Q: What does r2SCAN+rVV10 shifted to the HSE06 gap give for orthorhombic Ba₂ZnP₂ (Cmc2₁)?
A: The n(0) is 2.93, the ion-clamped dielectric constant is 8.58, the real refractive index (589 nm) is 3.35, the birefringence Δn at long wavelengths is 0.147, the 589 nm birefringence is 0.143 and the threshold energy for direct absorption of 1 per micrometer is 1.45 eV.